Simulation summary

beta-lithium antimonide (compare: structure) was studied in LDA against the same structure relaxed again, where its LDA energy relative to the lower-energy structure reported for its trial equals -13 meV per atom.